| Compound | Symmetry | Method | Result |
|---|---|---|---|
| tetragonal W4RhAl5 | P4/m | PET-OMAD-S (machine-learned potential) | unit cell volume (10 atoms) 146.5 Å³ |
| orthorhombic MgHg3O4 | Cmmm | GGA-PBEsol | unit cell volume 211.7 Å³; number of formula units Z 2; volume per atom 13.23 Å³ |
| trigonal Cs2CeI6 | P-3m1 | GGA-PBEsol | unit cell volume 400.7 Å³; number of formula units Z 1 |
| trigonal In8N5P3 | P3m1 | r²SCAN | unit cell volume 303.3 Å³; number of formula units Z 1 |